Simulation summary

1. orthorhombic Cu1 Mg2 Y2 (space group Ibam, orthorhombic): r2SCAN cell volume V (20 atoms) 483.4 Å³, volume per atom 24.17 Å³